Computed values

crystal  space group  functional  formation energy [eV per atom]
double perovskite Cs2AgAsCl6  #225  r2SCAN+rVV10  -1.50